DFT results

r2SCANh predicts that rhombohedral InGeSbSe4 in R3m (+6.75% [11-20]/[0001] shear strain) has a calculated smallest valence-to-conduction band gap at the same k-point of 0.377 eV. DFT-HSE06 predicts that antiferroelectric potassium cyanide (+4.5% [001]/[100] shear strain) has a calculated smallest valence-to-conduction band gap at the same k-point of 7.094 eV. DFT-HSE06 gives rhombohedral In3ScO6 in R3 (lattice fixed to that of YIn3O6) a calculated smallest valence-to-conduction band gap at the same k-point of 3.417 eV. DFT-HSE06 predicts that cubic CdFrCl3 in Pm-3m has a calculated smallest valence-to-conduction band gap at the same k-point of 3.565 eV. EV93 predicts that Sn2Ge2SeTe3 in Pm has a calculated smallest valence-to-conduction band gap at the same k-point of 0.667 eV. r2SCAN+rVV10 gives trigonal AlGa5Sb6 in P3m1 a calculated smallest valence-to-conduction band gap at the same k-point of 0.594 eV. LAK gives orthorhombic CdBaH4F8 in F222 a calculated smallest valence-to-conduction band gap at the same k-point of 6.303 eV. DFT-HSE06 gives orthorhombic SiSn in Pmma (+2.4% equibiaxial strain in (001)) a calculated smallest valence-to-conduction band gap at the same k-point of 0.221 eV, a strain energy per atom of 11.11 meV per atom and a mean in-plane stress σ_∥ (positive = tensile) of 2.613 GPa. HSE03 predicts that rhombohedral Sc2SeTe2 in R-3m has a calculated smallest valence-to-conduction band gap at the same k-point of 1.585 eV. HISS gives monoclinic C14H18Cu2Cl4N2 in C2/m a calculated smallest valence-to-conduction band gap at the same k-point of 1.870 eV. DFT (LDA) gives monoclinic Zn3Hg2MgSe6 in Cm a calculated smallest valence-to-conduction band gap at the same k-point of 0.211 eV. GW (G0W0 from PBE) gives orthorhombic AuMgRbTe2 in Cmme a calculated smallest valence-to-conduction band gap at the same k-point of 3.161 eV. rSCAN predicts that beta-MoSi2 in P6222 (-0.8% biaxial strain in the (10-10) plane) (remark: doubtful: the gap is so narrow that the bands may be crossed or inverted) has a calculated smallest valence-to-conduction band gap at the same k-point of 0.616 eV. rMGGAC predicts that trigonal Zn4SnMgO6 in P3 has a calculated smallest valence-to-conduction band gap at the same k-point of 2.244 eV. B3PW91 predicts that monoclinic cesium diuranate (Cs2U2O7) in C2/m has a calculated smallest valence-to-conduction band gap at the same k-point of 3.740 eV. r2SCAN+SOC gives orthorhombic Pd4Ba4Te3Se in Imm2 (+3% biaxial (010) strain at constant perpendicular cell length) (remark: doubtful: the gap is so narrow that the bands may be crossed or inverted) a calculated smallest valence-to-conduction band gap at the same k-point of 0.033 eV.